DFT results

tetragonal Pd2Ta5 (I4/mmm), (001) biaxial strain, ε = +2.4% by DFT-PBEsol → volume 17.1 Å³ per atom